We ran r2SCAN on tetragonal Zr4InGe7 [I-4m2] and found that its stiffness matrix element C11 is 221 GPa, its stiffness matrix element C12 is 90.3 GPa, its stiffness matrix element C13 is 60.9 GPa, its stiffness matrix element C33 is 178 GPa, its stiffness matrix element C44 is 70.0 GPa and its stiffness matrix element C66 is 107 GPa. We ran r2SCAN shifted to the HSE06 gap on VO2F [P31] and found that its direct-transition absorption onset at α = 1 × 10⁴ cm⁻¹ is 3.51 eV, its calculated onset–gap separation (E_onset − E_gap) is 0.02 eV, its direct-transition absorption onset at α = 10 × 10⁴ cm⁻¹ is 3.78 eV, its direct contribution to the absorption coefficient at 589 nm is 0.00 per μm and its theoretical maximum power conversion efficiency of a 0.5 μm thick solar cell from direct absorption is 1.2 %.